crystal  space group  theory  result
Mg3CdSe4  Cmmm  HSE06  cell volume 337.0 Å³; number of formula units Z 2
C12H11N2O8V  P21/m  r2SCAN+rVV10  cell volume (Z = 2) 665.0 Å³
PdNi5  P-62m  PBEsol  cell volume 67.18 Å³; number of formula units Z 1; volume per atom 11.20 Å³
LiBaBi  P-6m2  PET-MAD-S 1.6 (machine-learned potential)  cell volume 101.5 Å³; number of atoms in the cell 3
Tl2AgCuS2  P21/c  r2SCAN  cell volume 312.2 Å³; number of atoms in the cell 12
Ti3PtSi4  Pm  PBE  cell volume (8 atoms) 119.3 Å³; volume per atom 14.91 Å³
NiAs-type MgTe  P63/mmc  SG4  cell volume (Z = 2) 102.1 Å³
ScAuAg  I4mm  r2SCAN  cell volume 110.4 Å³; number of formula units Z 2